DFT results

trigonal strontium calcium oxide Sr2CaO3 in P-3m1, iron substituting for calcium (Fe_Ca)
functional: r²SCAN with HSE06 band edges
zero phonon line (hole capture at charge 0): 2.61 eV
relaxation energy (hole capture at charge 0): 1.16 eV
mean phonon energy (hole capture at charge 0): 41 meV
lower bound on the Huang Rhys factor (hole capture at charge 0): 28.2
emission peak if radiative (hole capture at charge 0): 1.45 eV

Ga27As26N in P1, N on Ga's site, site 1a at 0.26 0.52 0.93
functional: r²SCAN with HSE06 band edges
remark: further charges may be stable
zero phonon line (electron capture at charge +1): 0.86 eV
relaxation energy (electron capture at charge +1): 0.12 eV
mean phonon energy (electron capture at charge +1): 26 meV
lower bound on the Huang Rhys factor (electron capture at charge +1): 4.7
classical barrier to nonradiative capture (electron capture at charge +1): 1.14 eV
emission peak if radiative (electron capture at charge +1): 0.74 eV